We ran DFT-r2SCAN on Mn3Pd6Sn [C2/m] and found that its mass density is 9.99 g/cm^3, its formation energy ΔEcp relative to the most competing phases is 17 meV atom⁻¹, its cohesive energy (E_coh) is 4.27 eV per atom and its density of states at the Fermi level is 0.21 per eV per atom.

We ran DFT-r2SCAN on PdGaAl [F-43m] and found that its mass density is 6.57 g/cm^3, its formation energy ΔEcp relative to the most competing phases is 77 meV atom⁻¹, its cohesive energy (E_coh) is 4.05 eV per atom and its density of states at the Fermi level is 0.35 per eV per atom.

We ran r2SCAN+rVV10 on Bi2Cu2Se5 (bismuth copper selenide) [C2/m, no. 12] and found that its mass density is 6.90 g/cm^3, its formation energy ΔEcp relative to the most competing phases is 93 meV atom⁻¹, its cohesive energy (E_coh) is 3.22 eV per atom and its density of states at the Fermi level is 0.27 per eV per atom.

When K14Cu30Au15 [P4/mmm] is calculated with DFT-PBEsol, the mass density is 7.89 g/cm^3, the formation energy ΔEcp relative to the most competing phases is 84 meV atom⁻¹ and the density of states at the Fermi level is 0.21 per eV per atom.

When Ca2YSc intermetallic [P4mm, no. 99] is calculated with DFT-r2SCAN, the mass density is 2.51 g/cm^3.

We ran r2SCAN+D3(BJ) on AuGa2Sb3As6 [P3m1, no. 156] and found that its mass density is 5.719 g/cm^3, its mean distance to the closest neighbouring atom is 2.552 Å, its lattice constant a is 3.915 Å, its lattice parameter c is 25.18 Å and its mean Au-site bond distance (CN = 4) is 2.515 Å.

When Zr4Pd2N (zirconium palladium nitride) [Fd-3m, no. 227] is calculated with DFT-r2SCAN, the mass density is 8.08 g/cm^3, the formation energy ΔEcp relative to the most competing phases is 0 meV atom⁻¹, the cohesive energy (E_coh) is 6.12 eV per atom and the density of states at the Fermi level is 0.64 per eV per atom.

When CrSi2 (chromium silicide) [I4/mmm, no. 139] is calculated with DFT-r2SCAN, the mass density is 5.16 g/cm^3, the formation energy ΔEcp relative to the most competing phases is -123 meV atom⁻¹, the cohesive energy (E_coh) is 4.54 eV per atom and the density of states at the Fermi level is 0.05 per eV per atom. In the lab, CrSi2 (hexagonal, P6222) shows a density of 4980 kg/m³.

We ran r2SCAN+rVV10 on NaInGeSe4 [I-4, no. 82] and found that its mass density is 4.54 g/cm^3, its formation energy ΔEcp relative to the most competing phases is 14 meV atom⁻¹ and its cohesive energy (E_coh) is 3.36 eV per atom.

When Ruddlesden-Popper Sr3Fe2O6 is calculated with DFT-r2SCAN, the mass density is 5.18 g/cm^3, the formation energy ΔEcp relative to the most competing phases is -25 meV atom⁻¹ and the cohesive energy (E_coh) is 5.41 eV per atom.

When La32RuTe23 (lanthanum ruthenium telluride) [I-4, no. 82] is calculated with r2SCAN+rVV10, the mass density is 7.05 g/cm^3, the formation energy ΔEcp relative to the most competing phases is 38 meV atom⁻¹, the cohesive energy (E_coh) is 5.06 eV per atom and the density of states at the Fermi level is 0.49 per eV per atom.

We ran DFT-r2SCAN on ZnTiF6 [Fm-3m] and found that its mass density is 3.235 g/cm^3, its mean distance to the closest neighbouring atom is 1.886 Å, its lattice constant a is 7.756 Å and its mean Zn-site bond distance (CN = 6) is 2.009 Å.

We ran DFT-r2SCAN on Cr3Si5B [C2, no. 5] and found that its mass density is 5.16 g/cm^3, its formation energy ΔEcp relative to the most competing phases is 149 meV atom⁻¹, its cohesive energy (E_coh) is 4.58 eV per atom and its density of states at the Fermi level is 0.22 per eV per atom.

When Co3Rh5 [P4/mmm] is calculated with DFT-PBEsol, the mass density is 11.59 g/cm^3, the mean distance to the closest neighbouring atom is 2.544 Å, the lattice constant a is 2.629 Å, the lattice parameter c is 14.33 Å and the mean Rh-site bond distance (CN = 12) is 2.612 Å.

We ran DFT-r2SCAN on Co73Zr20Cr7 amorphous alloy (at.%) (remark: a learned potential made the glass) and found that its ρ is 8.10 g/cm^3.

When HfFePt2 intermetallic [I4/mmm, no. 139] is calculated with DFT-r2SCAN, the mass density is 16.64 g/cm^3, the formation energy ΔEcp relative to the most competing phases is 51 meV atom⁻¹, the cohesive energy (E_coh) is 6.44 eV per atom and the density of states at the Fermi level is 0.44 per eV per atom.

We ran DFT-r2SCAN on Sc2TiS4 [Fd-3m] and found that its mass density is 2.90 g/cm^3 and its cohesive energy (E_coh) is 5.40 eV per atom.

We ran DFT-r2SCAN on Ta5N3 (tantalum nitride) [P31m, no. 157] and found that its mass density is 15.50 g/cm^3, its formation energy ΔEcp relative to the most competing phases is 93 meV atom⁻¹, its cohesive energy (E_coh) is 7.79 eV per atom and its density of states at the Fermi level is 0.36 per eV per atom.

When a-HfO2–SiO2–ZrO2 (67 mol% HfO2, 26 mol% SiO2, 7 mol% ZrO2) is calculated with r2SCAN+rVV10 (remark: a learned potential made the glass), the ρ is 7.20 g/cm^3.

We ran r2SCAN+D3(BJ) on VPt2S2Se4 [P3m1, no. 156] (spins alternating (10-10) planes) and found that its mass density is 7.570 g/cm^3 and its mean distance to the closest neighbouring atom is 2.464 Å.

When Hf2InC MAX phase is calculated with DFT-PBEsol, the mass density is 11.66 g/cm^3, the formation energy ΔEcp relative to the most competing phases is -39 meV atom⁻¹ and the density of states at the Fermi level is 0.24 per eV per atom. Measurements on it find a density of 11.57 g/cm³ (theoretical density from lattice parameters).

We ran DFT-r2SCAN on Ca3SnO4 [C2/m] and found that its mass density is 4.15 g/cm^3, its formation energy ΔEcp relative to the most competing phases is 71 meV atom⁻¹ and its cohesive energy (E_coh) is 5.34 eV per atom.

We ran DFT-r2SCAN on HfCuGeAs [P4/nmm, no. 129] and found that its mass density is 9.89 g/cm^3, its formation energy ΔEcp relative to the most competing phases is 19 meV atom⁻¹, its cohesive energy (E_coh) is 4.81 eV per atom and its density of states at the Fermi level is 0.13 per eV per atom.

When Cu4NiS4 (copper nickel sulfide) [I-42m, no. 121] is calculated with DFT-r2SCAN, the mass density is 5.00 g/cm^3, the formation energy ΔEcp relative to the most competing phases is 35 meV atom⁻¹, the cohesive energy (E_coh) is 3.85 eV per atom and the density of states at the Fermi level is 0.59 per eV per atom.

We ran r2SCAN+rVV10 on a-(HfO2)0.667(Ta2O5)0.333 (remark: a learned potential made the glass) and found that its ρ is 8.710 g/cm^3, its elastic modulus (E) is 128.861 GPa, its average cation coordination is 6.271, its mean bond length is 2.052 Å and its formation energy relative to the pure elements is -3.357 eV per atom.

We ran r2SCAN+rVV10 on a-(SnO2)0.7(SiO2)0.16(ZnO)0.14 (remark: a learned potential made the glass) and found that its ρ is 5.80 g/cm^3.

We ran DFT-r2SCAN on Hf6MoN7 [R-3] and found that its mass density is 13.15 g/cm^3, its formation energy ΔEcp relative to the most competing phases is 101 meV atom⁻¹, its cohesive energy (E_coh) is 7.20 eV per atom and its density of states at the Fermi level is 0.43 per eV per atom.

When amorphous As15Si9Te56S20 is calculated with r2SCAN+rVV10 (remark: a learned potential made the glass), the ρ is 4.642 g/cm^3, the elastic modulus (E) is 17.564 GPa, the average atomic coordination is 2.427, the mean bond length is 2.545 Å and the formation energy relative to the pure elements is -0.071 eV per atom.

When RuAlC (ruthenium aluminum carbide) [P2_1/m, no. 11] is calculated with DFT-r2SCAN, the mass density is 6.356 g/cm^3, the mean distance to the closest neighbouring atom is 1.940 Å, the lattice constant a is 4.453 Å, the unit-cell edge length b is 4.791 Å, the lattice parameter c is 7.204 Å and the cell angle beta (conventional cell) is 107.8 degrees.

When HfTiSe2Te2 [P3m1, no. 156] is calculated with r2SCAN+rVV10, the mass density is 6.667 g/cm^3, the mean distance to the closest neighbouring atom is 2.681 Å, the lattice constant a is 3.767 Å, the lattice parameter c is 12.96 Å and the mean Ti-site bond distance (CN = 6) is 2.682 Å.

When ZnNb3S6 (zinc niobium sulfide) [P6_322, no. 182] is calculated with DFT-r2SCAN, the mass density is 4.89 g/cm^3, the formation energy ΔEcp relative to the most competing phases is 22 meV atom⁻¹, the cohesive energy (E_coh) is 5.07 eV per atom and the density of states at the Fermi level is 0.31 per eV per atom.

We ran DFT-r2SCAN on Ba16Al31SbO64 [P1, no. 1] and found that its mass density is 4.15 g/cm^3, its formation energy ΔEcp relative to the most competing phases is 10 meV atom⁻¹ and its cohesive energy (E_coh) is 6.21 eV per atom.